| crystal | symmetry | theory | unit cell volume [Å³] | number of formula units Z | volume per atom [Å³] |
|---|---|---|---|---|---|
| Zn6InSn | P-6m2 | AM05 | 139.0 | 1 | 17.38 |